Calculated properties

At the non-SCC DFTB (tight binding) level, α-cristobalite SiO₂ shows a unit cell volume (12 atoms) of 162.2 Å³.
At the r2SCAN+D3(BJ) level, N (space group Pa3̄, No. 205) (remark: doubtful: two programs disagree under rev-vdW-DF2) shows a cell volume (8 atoms) of 158.0 Å³.
According to LDA, Se (space group R-3m) has a cell volume V (hexagonal axes) of 142.1 Å³, a number of atoms in the cell of 6 and a volume per atom of 23.69 Å³.
According to r²SCAN, Mg₂Rh₃Si (space group Cmmm, No. 65) has a volume of the conventional unit cell of 330.5 Å³ and a number of atoms in the cell of 24.
According to GGA-PBEsol, griceite (LiF) has a unit cell volume of 64.40 Å³ and a number of atoms in the cell of 8.
According to CHGNet 0.3.0 (machine-learned potential), ScIn₂GaN₄ (space group P3m1, No. 156) has a unit cell volume of 117.4 Å³ and a number of formula units Z of 1.
At the optB86b-vdW level, rock-salt TiC (space group Fm-3m) shows a cell volume of 80.57 Å³ and a number of atoms in the cell of 8.
According to r²SCAN, Os₃Al (space group Fm3̄m, No. 225) has a unit cell volume (16 atoms) of 226.6 Å³ and a volume per atom of 14.16 Å³.
According to PBE+D3(BJ), Ag₅F₃I₂ (space group Immm, No. 71) has a unit cell volume (20 atoms) of 386.6 Å³.
At the r²SCAN level, Co9NiH2 (space group P4/m) shows a unit cell volume of 112.0 Å³, a number of formula units Z of 1 and a volume per atom of 9.330 Å³.
At the optB88-vdW level, Ba₂MgPd (space group R3m, No. 160) shows a cell volume (hexagonal axes) of 470.1 Å³, a number of atoms in the cell of 12 and a volume per atom of 39.18 Å³.
At the GGA-PBE level, InGaAl₂P₄ (space group P4̄2m, No. 111) shows a cell volume V (8 atoms) of 177.0 Å³.
At the MACE-MPA-0 (machine-learned potential) level, NiRhCo₂ (space group R3̄m, No. 166) shows a cell volume (hexagonal axes, Z = 3) of 145.4 Å³.
At the GGA-PBEsol level, MgLaCu₂Sb₂ (space group P3̄m1, No. 164) shows a volume of the unit cell (Z = 1) of 125.7 Å³ and a volume per atom of 20.95 Å³.
According to r²SCAN, CuCoSe₂ (space group Cm, No. 8) has a unit cell volume (8 atoms) of 163.3 Å³.
According to HSE06+D3(BJ), In4TeSeS2 (space group Cm) has a unit cell volume (16 atoms) of 457.6 Å³.
At the GGA-PBEsol level, SiGe2N4 (space group Fd-3m) shows a unit cell volume (56 atoms) of 528.9 Å³.
At the PET-MAD-S 1.6 (machine-learned potential) level, AuInS₂ (space group P3m1, No. 156) shows a cell volume V of 97.92 Å³ and a number of atoms in the cell of 4.
At the r2SCAN+rVV10 level, La3SiTe2 (space group I4/mmm) shows a cell volume V of 393.6 Å³, a number of atoms in the cell of 12 and a volume per atom of 32.80 Å³.
According to vdW-DF-cx, HfN (space group P6̄m2, No. 187) has a unit-cell volume (Z = 1) of 23.48 Å³ and a volume per atom of 11.74 Å³.
According to r²SCAN, NiPtAl₂ (space group Fm3̄m, No. 225) has a volume of the unit cell (Z = 4) of 210.6 Å³.
According to r2SCAN+rVV10, Y₂SiTe (space group R3̄m, No. 166) has a unit cell volume (hexagonal axes) of 327.8 Å³, a number of formula units Z of 3 and a volume per atom of 27.32 Å³.
At the rev-vdW-DF2 level, MoSe₃ (space group Pnma, No. 62) shows a volume of the conventional unit cell (Z = 4) of 413.2 Å³ and a volume per atom of 25.83 Å³.
At the r2SCAN+rVV10 level, Zr₃AsTe₃ (space group Cm, No. 8) shows a volume of the conventional unit cell of 367.1 Å³ and a number of formula units Z of 2.
At the HSE level, RbInO₂ (space group R3̄m, No. 166) shows a cell volume V (hexagonal axes) of 185.8 Å³ and a number of formula units Z of 3.
At the GGA-PBE level, Li₄AgCl₅ (space group R3̄m, No. 166) shows a volume of the unit cell (hexagonal axes) of 543.4 Å³ and a number of atoms in the cell of 30.
At the OFR2 level, Ni2SnSb (space group P-6m2) shows a volume of the conventional unit cell of 67.15 Å³ and a number of formula units Z of 1.
At the r²SCAN level, NdRuAsO (space group P4/nmm, No. 129) shows a unit-cell volume of 140.2 Å³, a number of formula units Z of 2 and a volume per atom of 17.53 Å³.
According to GGA-PBE, CdMn₂ZnTe₄ (space group Pm, No. 6) has a cell volume of 259.4 Å³ and a number of atoms in the cell of 8.
At the PET-MAD-S 1.6+D3(BJ) (machine-learned potential) level, C₄H₃IN₂ (space group Pnma, No. 62) shows a volume of the conventional unit cell (40 atoms) of 521.6 Å³.
According to PET-OMat-S (machine-learned potential), SiS₂ (space group Pnnm, No. 58) has a unit cell volume (Z = 2) of 105.4 Å³.
According to r2SCAN+rVV10, LaHCl₂ (space group R3m, No. 160) has a volume of the conventional unit cell (hexagonal axes) of 271.4 Å³ and a number of atoms in the cell of 12.